Formula, Symmetry, System, Functional, Result
CdBeZn2O4, I-42m, -, SevenNet-l3i5 (machine-learned potential), stiffness matrix element C44 73.74 GPa; Poisson's ratio from the Hill-averaged bulk and shear moduli 0.345; polycrystalline longitudinal elastic wave velocity v_l 5.912 km s⁻¹; polycrystalline shear wave velocity 2.877 km s⁻¹; θ_D from the mean sound velocity 425.4 K
ReAlB4, P6/mmm, -, MACE-MPA-0 (machine-learned potential), stiffness matrix element C44 47.46 GPa; Poisson's ratio from the Hill-averaged bulk and shear moduli 0.380
rhombohedral Nb3W4, R-3m, -, PET-MAD-S 1.6 (machine-learned potential), stiffness matrix element C44 74.59 GPa; Poisson's ratio from the Hill-averaged bulk and shear moduli 0.315; polycrystalline longitudinal elastic wave velocity v_l 4.444 km s⁻¹; polycrystalline shear wave velocity 2.311 km s⁻¹; θ_D from the mean sound velocity 300.6 K
cubic Sc3FeN, Pm-3m, -, r²SCAN, stiffness matrix element C44 75.55 GPa; largest local spin magnetic moment μ_spin 2.788 μ_B; Poisson's ratio from the Hill-averaged bulk and shear moduli 0.234; polycrystalline longitudinal elastic wave velocity v_l 7.122 km s⁻¹; polycrystalline shear wave velocity 4.199 km s⁻¹; θ_D from the mean sound velocity 540.2 K
tetragonal Ca5In4Al, P4/mmm, on the lattice of Ca5Mg4Al, PET-OMAD-S (machine-learned potential), stiffness matrix element C44 29.43 GPa; Poisson's ratio from the Hill-averaged bulk and shear moduli 0.256; polycrystalline longitudinal elastic wave velocity v_l 3.432 km s⁻¹; polycrystalline shear wave velocity 1.966 km s⁻¹; θ_D from the mean sound velocity 211.9 K
cubic Be3HgTe4, P-43m, -, GGA-PBEsol, stiffness matrix element C44 35.15 GPa; Poisson's ratio from the Hill-averaged bulk and shear moduli 0.281; polycrystalline longitudinal elastic wave velocity v_l 3.889 km s⁻¹; polycrystalline shear wave velocity 2.147 km s⁻¹; θ_D from the mean sound velocity 243.9 K